Simulation summary

Task: estimate the r²SCAN result for the (001) tetragonal Ca2CuFeO3Se surface (P4/nmm) (top layer a half layer of Cu, then Se, from the bulk band edges).
Answer: VBM depth below vacuum 5.14 eV

Q: What does r²SCAN give for the (010) orthorhombic silver thiophosphate surface (Pmn21)?
A: The VBM depth below vacuum is 5.67 eV.

Q: What does HSE06 give for the (001) tetragonal Ag2BeSiS4 surface (I-4) (top layer a half layer of AgBe, then 2 S, from the bulk band edges)?
A: The VBM depth below vacuum is 6.93 eV.

Q: What does HSE06 give for the (0001) trigonal MgSiTeO6 surface (P-31c) (top layer a half layer of Mg, then 3 O, from the bulk band edges)?
A: The VBM depth below vacuum is 7.68 eV.

Q: What does r²SCAN give for the (110) tetragonal aluminum monoxycarbide surface (I-42d)?
A: The VBM depth below vacuum is 5.12 eV.

Q: What does HISS give for the (11-20) surface of SrAgP (P63/mmc) (6.5 Å film)?
A: The VBM depth below vacuum is 4.45 eV.

Q: What does r2SCAN+rVV10 give for the (010) surface of Rb2SiAs2 (Ibam) (ending in Rb over As, from the bulk band edges)?
A: The VBM depth below vacuum is 2.37 eV.

Q: What does HSE06 give for the (100) tetragonal Na2CdGeO4 surface (I-4) (d_slab = 10.3 Å)?
A: The VBM depth below vacuum is 7.16 eV.

Task: estimate the r²SCAN result for the (001) surface of InCrO4F (C2/m) (ending in F over InO2, from the bulk band edges).
Answer: VBM depth below vacuum 9.59 eV

Task: estimate the HSE06 result for the (11-21) trigonal Ba3P6O6N8 surface (P-3) (top layer N, then P, from the bulk band edges).
Answer: VBM depth below vacuum 6.67 eV

Task: estimate the r2SCAN+rVV10 result for the (110) tetragonal Mg2HgCdSe4 surface (I-42m) (top layer HgCdSe2, then Mg2Se2, from the bulk band edges).
Answer: VBM depth below vacuum 6.36 eV

Task: estimate the r²SCAN result for the (10-11) rhombohedral TiNb3O6 surface (R-3).
Answer: VBM depth below vacuum 4.63 eV

Q: What does r²SCAN give for the (10-14) surface of MgZnO2 (R-3m)?
A: The VBM depth below vacuum is 5.32 eV.

Q: What does r²SCAN give for the (11-20) rhombohedral CdZn3S4 surface (R3m) (d_slab = 7.7 Å)?
A: The VBM depth below vacuum is 6.36 eV.

Task: estimate the r2SCAN+rVV10 result for the (010) orthorhombic barium magnesium fluoride surface (Cmc21).
Answer: VBM depth below vacuum 8.65 eV

Q: What does HSE06 give for the (10-1) monoclinic Au3F8 surface (P21/c) (top layer F, then AuF2, from the bulk band edges)?
A: The VBM depth below vacuum is 8.44 eV.

Task: estimate the r²SCAN result for the (100) surface of Li2CaGeO4 (I-42m) (ending in 2 O over Li2CaGe, from the bulk band edges).
Answer: VBM depth below vacuum 8.01 eV

Q: What does r2SCAN+rVV10 give for a (201)-oriented surface of monoclinic WO(P2O7) (C2/m) (top layer O, then 2 O, P (out of OP), a half layer of W, O (out of OP), 2 O and O, from the bulk band edges)?
A: The VBM depth below vacuum is 7.88 eV.

Task: estimate the HSE06 result for the (001) orthorhombic K3NbS4 surface (Pnma) (top layer KS, then 2 S, Nb and 2 K, from the bulk band edges).
Answer: VBM depth below vacuum 6.46 eV

Q: What does HSE06 give for the (101) orthorhombic lanthanum sulfide surface (Pnma) (top layer La (out of LaS), then S (out of LaS) and S, from the bulk band edges)?
A: The VBM depth below vacuum is 5.02 eV.

Task: estimate the r²SCAN result for the (26-1) monoclinic Sc3InS6 surface (C2/c).
Answer: VBM depth below vacuum 6.16 eV

Task: estimate the r²SCAN result for the (100) surface of beta-ZnP2 (P21/c) (ending in Zn over P, from the bulk band edges).
Answer: VBM depth below vacuum 4.52 eV

Task: estimate the r²SCAN result for the (110) surface of Y3GaO6 (Cmc21) (ending in O over Y, from the bulk band edges).
Answer: VBM depth below vacuum 5.59 eV

Q: What does HSE06 give for the (101) orthorhombic Rb2Co3S4 surface (Ibam) (top layer S, then S, from the bulk band edges)?
A: The VBM depth below vacuum is 5.61 eV.

Q: What does HSEsol give for a (11-20) film of HgZnS2 (about 8 Å thick (on the ordered crystal's own axes))?
A: The VBM depth below vacuum is 6.50 eV.

Task: estimate the r2SCAN+rVV10 result for the (110) orthorhombic Rb2PuCl5 surface (Pnma) (top layer Cl, then Cl, from the bulk band edges).
Answer: VBM depth below vacuum 5.58 eV

Q: What does HSE06 give for the (10-11) beta-molybdenum disilicide surface (P6222) (top layer 2 Si, then Si, from the bulk band edges)?
A: The VBM depth below vacuum is 4.79 eV.

Q: What does HSE06 give for the (001) surface of LaGeS3 (P21/c) (ending in S over GeS, from the bulk band edges)?
A: The VBM depth below vacuum is 6.36 eV.

Q: What does HSE06 give for the (100) triclinic C14H30CoN2O16 surface (P-1) (top layer O, then O and CH4O, from the bulk band edges)?
A: The VBM depth below vacuum is 6.81 eV.

Task: estimate the HSE06 result for the (001) monoclinic Cu2Al2TeSe3 surface (C2) (top layer Cu, then Te, from the bulk band edges).
Answer: VBM depth below vacuum 5.62 eV

Q: What does r²SCAN give for the (001) tetragonal BaNd2PtO5 surface (P4/mbm) (top layer a half layer of O, then BaPt, from the bulk band edges) (remark: 4f levels left out)?
A: The VBM depth below vacuum is 4.61 eV.

Task: estimate the r²SCAN result for the (001) tetragonal double perovskite Sr2GaSbO6 surface (top layer Sr2O2, then GaSbO4, from the bulk band edges).
Answer: VBM depth below vacuum 4.14 eV